First-principles data

Y4SnGeN [Cmcm, orthorhombic]; r²SCAN; 4d orbital population per Y atom (occupied states): 1.8; occupied Y 4d band center relative to the Fermi level: -2.72 eV; 5s orbital population per Sn atom (occupied states): 1.3; occupied Sn 5s band center relative to the Fermi level: -7.84 eV; 5p orbital population per Sn atom (occupied states): 3.3; occupied Sn 5p band center relative to the Fermi level: -2.35 eV
CrNiPd3 [C2/c, monoclinic]; r²SCAN; 3d orbital population per Cr atom (occupied states): 4.9; occupied Cr 3d band center relative to the Fermi level: -1.87 eV; 3d orbital population per Ni atom (occupied states): 8.7; occupied Ni 3d band center relative to the Fermi level: -1.97 eV; 4d orbital population per Pd atom (occupied states): 9.3; occupied Pd 4d band center relative to the Fermi level: -3.01 eV
In3Ta3O6(BO3)2 [P-62m, hexagonal]; r²SCAN; 5s orbital population per In atom (occupied states): 1.9; DOS-weighted average of E − E_VBM over occupied In 5s states: -1.50 eV; 5p orbital population per In atom (occupied states): 0.5; DOS-weighted average of E − E_VBM over occupied In 5p states: -4.13 eV; 5d orbital population per Ta atom (occupied states): 2.3; DOS-weighted average of E − E_VBM over occupied Ta 5d states: -5.37 eV
KCoFe2Br8 [P1]; r2SCAN+U+rVV10; 4p orbital population per Br atom (occupied states): 5.5; DOS-weighted average of E − E_VBM over occupied Br 4p states: -2.30 eV
Ba3MgSi2O8 [P-3, trigonal]; r²SCAN; 5p orbital population per Ba atom (occupied states): 5.9; DOS-weighted average of E − E_VBM over occupied Ba 5p states: -10.38 eV; 3p orbital population per Si atom (occupied states): 0.9; DOS-weighted average of E − E_VBM over occupied Si 3p states: -3.47 eV; 2p orbital population per O atom (occupied states): 5.3; DOS-weighted average of E − E_VBM over occupied O 2p states: -1.98 eV
VNiPd [Pmmn]; r²SCAN; 3d orbital population per V atom (occupied states): 3.9; occupied V 3d band center relative to the Fermi level: -2.15 eV; 3d orbital population per Ni atom (occupied states): 8.8; occupied Ni 3d band center relative to the Fermi level: -2.21 eV; 4d orbital population per Pd atom (occupied states): 9.2; occupied Pd 4d band center relative to the Fermi level: -3.63 eV
RbNdTa2O7 [P4/mmm, tetragonal]; r²SCAN; 4p orbital population per Rb atom (occupied states): 6.0; DOS-weighted average of E − E_VBM over occupied Rb 4p states: -8.99 eV; 5d orbital population per Nd atom (occupied states): 1.1; DOS-weighted average of E − E_VBM over occupied Nd 5d states: -2.95 eV; 5d orbital population per Ta atom (occupied states): 2.4; DOS-weighted average of E − E_VBM over occupied Ta 5d states: -3.88 eV
Fr2NaIrF6 [Fm-3m, cubic]; r²SCAN; 5d orbital population per Ir atom (occupied states): 7.0; DOS-weighted average of E − E_VBM over occupied Ir 5d states: -1.72 eV; 2p orbital population per F atom (occupied states): 5.7; DOS-weighted average of E − E_VBM over occupied F 2p states: -4.62 eV
Pd9PtAu2 [P4/mmm, tetragonal]; r²SCAN; 4d orbital population per Pd atom (occupied states): 9.3; occupied Pd 4d band center relative to the Fermi level: -2.41 eV; 5d orbital population per Pt atom (occupied states): 8.9; occupied Pt 5d band center relative to the Fermi level: -2.96 eV; 5d orbital population per Au atom (occupied states): 9.7; occupied Au 5d band center relative to the Fermi level: -4.02 eV
CaMg30VO32 [P4/mmm, tetragonal]; r2SCAN+U; 3d orbital population per V atom (occupied states): 3.6; DOS-weighted average of E − E_VBM over occupied V 3d states: -1.07 eV; 2p orbital population per O atom (occupied states): 5.5; DOS-weighted average of E − E_VBM over occupied O 2p states: -4.83 eV
BiNb6Te8 [P-3]; r²SCAN; 6s orbital population per Bi atom (occupied states): 2.0; occupied Bi 6s band center relative to the Fermi level: -10.93 eV; 6p orbital population per Bi atom (occupied states): 3.0; occupied Bi 6p band center relative to the Fermi level: -2.28 eV; 4d orbital population per Nb atom (occupied states): 4.4; occupied Nb 4d band center relative to the Fermi level: -2.30 eV
Na3V(CO3)(PO4) [P21/m, monoclinic]; r2SCAN+U; 3d orbital population per V atom (occupied states): 3.5; DOS-weighted average of E − E_VBM over occupied V 3d states: -0.77 eV; 2p orbital population per C atom (occupied states): 1.4; DOS-weighted average of E − E_VBM over occupied C 2p states: -8.82 eV; 3p orbital population per P atom (occupied states): 1.1; DOS-weighted average of E − E_VBM over occupied P 3p states: -7.67 eV